{"compound": "Al2BiAs", "space_group": "I-42d", "method": "r2SCAN+rVV10", "mean atoms-in-molecules (AIM) basin volume for Al [Å^3]": 9.7, "mean atoms-in-molecules (AIM) basin volume for Bi [Å^3]": 47.9, "mean atoms-in-molecules (AIM) basin volume for As [Å^3]": 40.1}
{"compound": "AgAsNa2", "space_group": "Cmcm", "method": "r2SCAN+SOC", "remark": "The undoped crystal's own electrons and holes change the coefficient by 10 μV/K or more up to 10¹⁸ per cm³ at 900 K, and the second set's often at heavier doping and lower temperature too. Those values hang on the gap, and on giving electrons and holes the same relaxation time. r2SCAN usually makes a gap too narrow. HSE06 gives these bands a gap of 1.22 eV", "600 K thermoelectric power (TEP) without doping [uV/K]": -354, "900 K thermoelectric power (TEP) without doping [uV/K]": -282}